wurtz-stannite Ag₂CdSiS₄, Li-on-Cd substitution (Li_Cd), in the growth environment that most promotes this defect by r2SCAN with HSE06 band edges (remark: further charges may be stable) → defect formation energy at the valence band maximum (q = +1) 1.41 eV, defect formation energy at the valence band maximum (q = -1) 0.85 eV
BaPtS₂ (No. 63) by HSE06 with spin–orbit coupling → undoped thermopower S at 600 K with relaxation time inversely proportional to the DOS -639 uV/K, undoped thermopower S at 900 K with relaxation time inversely proportional to the DOS -344 uV/K
Y₂Ru₅AlSi₂ (No. 127) by r2SCAN meta-GGA → free-carrier plasma frequency 3.31 eV, Fermi-surface rms average of v_F 3.50 ×10⁵ m/s, ρ_0 × λ 17.9 ×10⁻¹⁶ Ω m², min. plasma freq. 2.40 eV, largest principal value of ω_p 4.61 eV, ρλ product along the best axis 10.1 ×10⁻¹⁶ Ω m²
Hf₃Ta₃GeSi₂ (No. 189) by PET-OMat-S (machine-learned potential) → mean atomic volume 17.9 Å^3/atom